Computed values

Formula, Symmetry, Theory, Result
cubic antiperovskite Ca3NSb, -, PBEsol, cell volume V (5 atoms) 111.3 Å³; volume per atom 22.27 Å³
SiC (carborundum), P63/mmc, LDA, cell volume V (Z = 2) 62.71 Å³; volume per atom 15.68 Å³
Al4Zr2Ho3, P63/mcm, r²SCAN, cell volume V (18 atoms) 405.7 Å³
InAl3O6, R3, SevenNet-l3i5 (machine-learned potential), cell volume V (hexagonal axes) 292.0 Å³; number of atoms in the cell 30
Ni5CoSi2Ge, Amm2, PBEsol, cell volume V (Z = 2) 196.3 Å³
AgPd3, Pmm2, r²SCAN, cell volume V 62.00 Å³; number of atoms in the cell 4; volume per atom 15.50 Å³
Cu2Ni6C, Fm-3m, HSEsol, cell volume V 359.5 Å³; number of formula units Z 4
double perovskite NbLuBa2O6, -, r²SCAN, cell volume V (Z = 4) 589.6 Å³; volume per atom 14.74 Å³
ZrBr2 (zirconium(II) bromide), P63/mmc, HSE06+D3, cell volume V 140.5 Å³; number of formula units Z 2; volume per atom 23.42 Å³
ZrZnK2SeS3, Cm, r²SCAN, cell volume V 388.8 Å³; number of atoms in the cell 16
PtRhScMg, P-42m, SG4, cell volume V (16 atoms) 252.6 Å³; volume per atom 15.79 Å³
BiTl2NaCl6, Fm-3m, r2SCAN+rVV10, cell volume V (40 atoms) 1187 Å³; volume per atom 29.68 Å³
SnInNaF6, P312, HISS, cell volume V 169.6 Å³; number of atoms in the cell 9
SnMgO, P4/nmm, r2SCAN+rVV10, cell volume V 118.2 Å³; number of formula units Z 2
TaVO4, Cmc21, PBE, cell volume V (Z = 4) 292.0 Å³; volume per atom 12.17 Å³
rhombohedral perovskite lanthanum gallium oxide, -, MACE-MPA-0 (machine-learned potential), cell volume V (hexagonal axes) 363.9 Å³; number of formula units Z 6
Hf2InC (hafnium indium carbide), R3m, TM, cell volume V (hexagonal axes) 207.0 Å³; number of atoms in the cell 12
BiTeF, P63mc, PET-MAD-S 1.6+D3(BJ) (machine-learned potential), cell volume V 162.1 Å³; number of atoms in the cell 6
Hg3Cd2Te5, R3m, r²SCAN, cell volume V (hexagonal axes) 1062 Å³; number of formula units Z 3
Ni5Ba6O15, R32, SevenNet-0 (machine-learned potential), "cell volume V (hexagonal axes, Z = 3) 1126 Å³"
Co6SiSb, P4/mmm, SevenNet-l3i5 (machine-learned potential), cell volume V (8 atoms) 95.06 Å³; volume per atom 11.88 Å³
B2 RuTi, -, HSEsol, cell volume V (2 atoms) 27.88 Å³; volume per atom 13.94 Å³
TaOsGe, F-43m, PBE, cell volume V 220.4 Å³; number of atoms in the cell 12
Cu2ZnGeSe3Te, Cm, r²SCAN, cell volume V 369.1 Å³; number of formula units Z 2
BaNiP2, Cmcm, r²SCAN, cell volume V (Z = 4) 397.0 Å³; volume per atom 24.81 Å³
Ga2PdLi, Fm-3m, revTPSS, cell volume V 223.2 Å³; number of atoms in the cell 16; volume per atom 13.95 Å³
MnF2 (manganous fluoride), Pbca, r2SCAN+U, cell volume V 282.5 Å³; number of atoms in the cell 24
GeSiTe, Cmcm, r2SCAN+D4, cell volume V (12 atoms) 323.6 Å³
CoMgCa4, F-43m, PBEsol, cell volume V (Z = 16) 2768 Å³; volume per atom 28.83 Å³
Sn2AuPt2Te2, P-3m1, r²SCAN, cell volume V 165.5 Å³; number of formula units Z 1
hexagonal-diamond germanium, P63/mmc, Tersoff (force field), cell volume V 90.51 Å³; number of atoms in the cell 4; volume per atom 22.63 Å³
CrRuTlO6, P312, r²SCAN, cell volume V (Z = 1) 105.4 Å³